Computed values

Formula & Theory & Ideal work of separation [J m-2] & d_min (film–substrate) [Å] & Interfacial dipole [eV] \\
\hline
bismuth oxychloride (001) [P4/nmm] deposited on antimony trisulfide (101) [Pnma], fit 2 & r2SCAN+rVV10 & 0.215 & 3.33 & 0.251 \\